Simulation summary

SrAg3In2 (P63/mmc) / r²SCAN / magnitude of e²qQ/h at the In site 142 MHz / highest NQR transition frequency for In 23.7 MHz
KMnCl<sub>3</sub> (P4/mbm) / r2SCAN+U / magnitude of e²qQ/h at the Mn site 8.02 MHz / highest NQR transition frequency for Mn 2.41 MHz
NaMnPuCl6 (P-31c) / r2SCAN+U / magnitude of e²qQ/h at the Mn site 1.04 MHz / highest NQR transition frequency for Mn 0.296 MHz / electric field gradient (EFG) V<sub>zz</sub> at chlorine nuclei -6.00 ×10²¹ V/m² / η of the EFG at Cl 0.35 / magnitude of e²qQ/h at the Cl site 11.9 MHz / highest NQR transition frequency for Cl 6.05 MHz
CsZnPuSe3 (Cmcm) / r2SCAN+rVV10 / magnitude of e²qQ/h at the Zn site 12.0 MHz / highest NQR transition frequency for Zn 3.59 MHz
BaBiTaO<sub>6</sub> (P-31c) / r²SCAN / magnitude of e²qQ/h at the Bi site 50.7 MHz / highest NQR transition frequency for Bi 8.45 MHz / electric field gradient (EFG) V<sub>zz</sub> at tantalum nuclei 1.63 ×10²¹ V/m² / η of the EFG at Ta 0.00 / magnitude of e²qQ/h at the Ta site 125 MHz / highest NQR transition frequency for Ta 26.7 MHz
C5H7ClN2NiO4 (Pna21) / r2SCAN+rVV10 / magnitude of e²qQ/h at the Cl site 13.4 MHz / highest NQR transition frequency for Cl 6.72 MHz
V<sub>5</sub>Mo<sub>2</sub>Al<sub>2</sub> (P-1) / r²SCAN / magnitude of e²qQ/h at the Al site 5.60 MHz / highest NQR transition frequency for Al 1.55 MHz
Ca<sub>2</sub>Pd<sub>2</sub>Cu (Immm) / r²SCAN / magnitude of e²qQ/h at the Pd site 200 MHz / highest NQR transition frequency for Pd 53.2 MHz / electric field gradient (EFG) V<sub>zz</sub> at copper nuclei 4.94 ×10²¹ V/m² / η of the EFG at Cu 0.76 / magnitude of e²qQ/h at the Cu site 26.3 MHz / highest NQR transition frequency for Cu 14.3 MHz
VMnB<sub>4</sub> (I-4m2) / r²SCAN / magnitude of e²qQ/h at the Mn site 19.5 MHz / highest NQR transition frequency for Mn 5.77 MHz
La<sub>7</sub>Bi<sub>2</sub>SbN<sub>2</sub> (I4/mmm) / r2SCAN+rVV10 / magnitude of e²qQ/h at the Sb site 12.7 MHz / highest NQR transition frequency for Sb 3.80 MHz / electric field gradient (EFG) V<sub>zz</sub> at nitrogen nuclei 0.14 ×10²¹ V/m² / η of the EFG at N 0.00 / magnitude of e²qQ/h at the N site 0.069 MHz / highest NQR transition frequency for N 0.052 MHz
Sc<sub>2</sub>MgIr<sub>4</sub>Al (P4/mmm) / r²SCAN / magnitude of e²qQ/h at the Al site 0.167 MHz / highest NQR transition frequency for Al 0.050 MHz
ZrTiMn<sub>2</sub> (P4/mmm) / r²SCAN / magnitude of e²qQ/h at the Ti site 11.2 MHz / highest NQR transition frequency for Ti 2.41 MHz / electric field gradient (EFG) V<sub>zz</sub> at manganese nuclei -0.11 ×10²¹ V/m² / η of the EFG at Mn 0.00 / magnitude of e²qQ/h at the Mn site 0.884 MHz / highest NQR transition frequency for Mn 0.265 MHz
FeBON (P4/nmm) / r²SCAN / magnitude of e²qQ/h at the N site 0.064 MHz / highest NQR transition frequency for N 0.048 MHz
NiZr<sub>2</sub>Se<sub>4</sub> (C2/m) / r²SCAN / magnitude of e²qQ/h at the Zr site 13.2 MHz / highest NQR transition frequency for Zr 3.90 MHz
TbDyCu<sub>2</sub>O<sub>2</sub>Se<sub>2</sub> (P4mm) / r²SCAN / magnitude of e²qQ/h at the O site 0.547 MHz / highest NQR transition frequency for O 0.163 MHz
Ca<sub>2</sub>IrCu<sub>3</sub> (R-3m) / r²SCAN / magnitude of e²qQ/h at the Cu site 37.5 MHz / highest NQR transition frequency for Cu 18.9 MHz